1. Sc-Ir-Au compound ScIrAu2 [#123]: r²SCAN formation energy relative to the convex hull 77 meV/atom, E_coh 5.11 eV/atom, density of states at the Fermi level 0.17 per eV per atom, bare Sommerfeld coefficient 1.56 mJ/(mol K²), mass density 15.78 g/cm^3, formation enthalpy with spin-orbit coupling -0.623 eV/atom